Calculated properties

In4HfSc (space group F-43m, no. 216) by LAK (remark: doubtful: it includes the strain energy of another functional's geometry) -> enthalpy of formation 0.00 eV/atom
Pd12FeV3 (space group P4/mmm, no. 123) by r2SCAN -> magnetization M 0.37 μB per atom
CrPdSe4 (space group Imma, no. 74) by HSE06 -> calculated energy band gap 0.00 eV
InI (space group Cmcm, no. 63) by HSE06+D3 -> calculated energy band gap 1.31 eV
Al3CoMn2 (space group P4/mmm, no. 123) by r2SCAN -> enthalpy of formation -0.39 eV/atom
Mg2SiO4 (space group Fddd), (001) surface, 13.5 Å film by r2SCAN -> surface electron affinity (EA) 2.98 eV
MgSrBaSi2O7 (space group P21, no. 4) by r2SCAN -> average Ba Bader charge 1.64 e, average Sr Bader charge 1.67 e, average Mg Bader charge 1.76 e, average Si Bader charge 3.30 e, average O Bader charge -1.67 e
Ir3Se8 (space group R-3) by r2SCAN -> compression modulus 96 GPa